Within r2SCAN, Au3PbPd4 (space group #139) is found to have a field gradient Vzz (Pd) of -4.39 ×10²¹ V/m², a field gradient's asymmetry (Pd) of 0.09, a quadrupole coupling size (Pd) of 70.0 MHz, a highest NQR line (Pd) of 21.0 MHz, a field gradient Vzz (Pb) of -16.2 ×10²¹ V/m² and a field gradient's asymmetry (Pb) of 0.00.